Crystal & Symmetry & Method & Bare plasma frequency ωpl [eV] & Root mean square (RMS) electron velocity on the Fermi surface [×10⁵ m/s] & Product of resistivity and mean free path [×10⁻¹⁶ Ω m²] & Lowest free-carrier plasma energy [eV] & Largest principal value of ωp [eV] & Resistivity × MFP along the best axis [×10⁻¹⁶ Ω m²] \\
\hline
Y5Te6 & C2/m & r²SCAN+rVV10 & 3.72 & 6.11 & 22.7 & 3.44 & 4.03 & 19.8 \\
CaY4 & I4/m, #87 & r2SCAN & 1.73 & 2.11 & 37.0 & 1.23 & 2.43 & 18.6 \\